Crystal  Symmetry  Functional  ΔE_mix vs. F4̄3m ZnS and F4̄3m HgS [meV per atom]
HgZn₃S₄  P4̄3m, #215  SCAN+rVV10  15.72